Computed values

compound, symmetry, functional, remark, result
rhombohedral IrPbF₆, R3̄, DFT-PBEsol, doubtful, unit cell volume (hexagonal axes) 390.3 Å³; number of formula units Z 3
rhombohedral SnInAg₂Sb₂, R3m, PET-OMat-S (machine-learned potential), -, "unit cell volume (hexagonal axes, 18 atoms) 476.0 Å³"
tetragonal TiHfC₂, P4/mmm, DFT-r2SCAN, -, unit cell volume 45.63 Å³; number of atoms in the cell 4
hexagonal In₄Zr₅, P6₃/mcm, DFT-PBEsol, -, unit cell volume (Z = 2) 389.9 Å³; volume per atom 21.66 Å³
rhombohedral Be₂Cd₃Se₂Te₃, R3m, PET-OMAD-S (machine-learned potential), -, unit cell volume (hexagonal axes) 806.6 Å³; number of formula units Z 3
hexagonal HgAu, P6₃/mmc, DFT-r2SCAN, -, unit cell volume (4 atoms) 91.84 Å³; volume per atom 22.96 Å³
orthorhombic Pb₃NAs, Pnma, PET-OMat-S (machine-learned potential), doubtful: it relaxed to a cell whose proportions differ from the given one's by over 8%, unit cell volume (20 atoms) 499.5 Å³
ideal beta-cristobalite GeO2, Fd-3m, revPBE, -, unit cell volume 530.2 Å³; number of formula units Z 8; volume per atom 22.09 Å³